Computed values

Task: estimate the DFT (r2SCAN) result for cubic ReMo2Mn (F-43m) (remark: not the ground state; doubtful).
Answer: volume of the unit cell (Z = 4) 236.7 Å³

Q: What does MACE-MPA-0 (machine-learned potential) give for tetragonal La2Ni2O5 (P42/m)?
A: The volume of the unit cell (18 atoms) is 250.3 Å³.

Task: estimate the PET-OMat-S (machine-learned potential) result for tetragonal ScNb2Al4 (I4/mmm).
Answer: volume of the unit cell 253.6 Å³ and number of atoms in the cell 14

Task: estimate the PET-OMat-S (machine-learned potential) result for Mn3Si (Pm-3m).
Answer: volume of the unit cell (4 atoms) 46.65 Å³ and volume per atom 11.66 Å³

Task: estimate the MACE-MPA-0 (machine-learned potential) result for tetragonal Na2MgS2 (P-4m2).
Answer: volume of the unit cell (Z = 1) 128.6 Å³

Q: What does MACE-MPA-0 (machine-learned potential) give for tetragonal ScB4N5 (I-4m2)?
A: The volume of the unit cell is 146.0 Å³, the number of atoms in the cell is 20 and the volume per atom is 7.298 Å³.

Q: What does DFT (PBEsol) give for rhombohedral Ca2ScTaO6 (R3)?
A: The volume of the unit cell (hexagonal axes) is 369.9 Å³, the number of formula units Z is 3 and the volume per atom is 12.33 Å³.

Q: What does DFT (r2SCAN) give for Sc4RhIr3 (I4/mmm)?
A: The volume of the unit cell (16 atoms) is 265.0 Å³ and the volume per atom is 16.56 Å³.

Task: estimate the DFT-LDA result for monoclinic C5H4N2O2 (P21/m).
Answer: volume of the unit cell (Z = 2) 218.6 Å³

Q: What does optB88-vdW give for rocksalt lead(II) selenide?
A: The volume of the unit cell is 248.0 Å³ and the number of atoms in the cell is 8.

Q: What does rVV10 give for FeGe2 (I4/mcm)?
A: The volume of the unit cell (12 atoms) is 177.7 Å³ and the volume per atom is 14.81 Å³.

Q: What does PET-OMat-S (machine-learned potential) give for TaTi2W3 (P4/mmm)?
A: The volume of the unit cell is 98.51 Å³, the number of atoms in the cell is 6 and the volume per atom is 16.42 Å³.